DFT results

Calculations on Ba4As2Se in I-42d (temperature: 600, bands: hse06, carriers: holes, doping: 19) with AMSET without the carriers' screening of phonons (r2SCAN's bands fitted to HSE06's, with spin-orbit coupling) yield a S (AMSET, p = 10¹⁹ cm⁻³, T = 600 K) of 413 uV/K, a p-type PF_max (AMSET, 600 K) of 3.0 μW/(cm K²), a peak thermoelectric power factor (PF) for holes along the most favorable axis calculated with AMSET at 600 K of 3.0 μW/(cm K²), a p-type power factor anisotropy at 600 K (AMSET, best-axis peak over worst-axis value at the same doping) of 1.0 and a peak p-type ZT at 600 K with an assumed lattice thermal conductivity of 0.17.
Calculations on cubic LiTiPdIn in No. 216 (temperature: 600, bands: hse06, carriers: holes, doping: 19) with AMSET without the carriers' screening of phonons (r2SCAN's bands fitted to HSE06's, with spin-orbit coupling) yield a S (AMSET, p = 10¹⁹ cm⁻³, T = 600 K) of 572 uV/K, a p-type PF_max (AMSET, 600 K) of 111.5 μW/(cm K²), a peak thermoelectric power factor (PF) for holes along the most favorable axis calculated with AMSET at 600 K of 111.5 μW/(cm K²), a p-type power factor anisotropy at 600 K (AMSET, best-axis peak over worst-axis value at the same doping) of 1.0 and a peak p-type ZT at 600 K with an assumed lattice thermal conductivity of 2.50.
With AMSET without the carriers' screening of phonons (r2SCAN's bands fitted to HSE06's, with spin-orbit coupling), we obtain for Tl2GeTe3 in P21/c (temperature: 600, bands: hse06, carriers: holes, doping: 19) a S (AMSET, p = 10¹⁹ cm⁻³, T = 600 K) of 299 uV/K, a p-type PF_max (AMSET, 600 K) of 6.1 μW/(cm K²), a peak thermoelectric power factor (PF) for holes along the most favorable axis calculated with AMSET at 600 K of 9.8 μW/(cm K²), a p-type power factor anisotropy at 600 K (AMSET, best-axis peak over worst-axis value at the same doping) of 3.0 and a peak p-type ZT at 600 K with an assumed lattice thermal conductivity of 0.31.